Calculated properties

[r2SCAN] PtSbTe [Pmn21]: unit-cell volume = 150.5 Å³, number of atoms in the cell = 6, volume per atom = 25.09 Å³
[r2SCAN] LiZrSiAs [P4/nmm]: unit-cell volume = 133.7 Å³, number of formula units Z = 2
[r2SCAN] Sc3Cu2Hg [P4/mmm]: unit-cell volume (6 atoms) = 110.5 Å³
[PBE0] Ta [Im-3m]: unit-cell volume = 36.24 Å³, number of atoms in the cell = 2
[r2SCAN] MgZn3SeTe2S [Pm]: unit-cell volume = 206.4 Å³, number of formula units Z = 1
[r2SCAN] Al2InSi3C3N3 [P31m]: unit-cell volume (Z = 1) = 132.7 Å³
[r²SCAN+U] MgNb2O6 [P3]: unit-cell volume = 101.1 Å³, number of formula units Z = 1
[r2SCAN] EuB2O3F2 [P21]: unit-cell volume (Z = 2) = 158.7 Å³
[MS2] β-PtAl: unit-cell volume = 28.53 Å³, number of atoms in the cell = 2
[r2SCAN] YAgSnSb [P4/nmm]: unit-cell volume (8 atoms) = 194.6 Å³
[r2SCAN] Ti5Mn10Al27Pb5 [P4mm]: unit-cell volume (Z = 1) = 782.1 Å³, volume per atom = 16.64 Å³
[rev-vdW-DF2] W6S8Te3Se [Cm]: unit-cell volume = 737.8 Å³, number of atoms in the cell = 36
[vdW-DF3-opt1] AgCl [P63/mmc]: unit-cell volume (4 atoms) = 80.99 Å³
[PBEsol] Zn2HgS2Te [I-4m2]: unit-cell volume (Z = 2) = 288.5 Å³
[r2SCAN] La6Mg20In3 [R-3m]: unit-cell volume (hexagonal axes, Z = 3) = 2274 Å³
[r²SCAN+rVV10] HgIn4Te3 [P2/c]: unit-cell volume = 467.8 Å³, number of formula units Z = 2
[HSE06] Mg3BiSb [P3m1]: unit-cell volume = 134.7 Å³, number of formula units Z = 1
[r2SCAN] Y2PbO [I-42d]: unit-cell volume (Z = 4) = 382.4 Å³, volume per atom = 23.90 Å³
[r²SCAN+rVV10] cubic spinel CdCr2O4: unit-cell volume (56 atoms) = 632.2 Å³, volume per atom = 11.29 Å³
[r²SCAN+D3(BJ)] C3H3BrN2O3 [P2_1/m]: unit-cell volume = 281.9 Å³, number of atoms in the cell = 24
[PBE] GaSb: unit-cell volume = 239.8 Å³, number of formula units Z = 4
[r2SCAN] Hf3FeGe3 [C2/m]: unit-cell volume = 479.1 Å³, number of formula units Z = 4
[PBEsol] HfPdSi [Pnma]: unit-cell volume (Z = 4) = 190.4 Å³, volume per atom = 15.86 Å³
[PBE] AlSb [F-43m]: unit-cell volume (8 atoms) = 240.9 Å³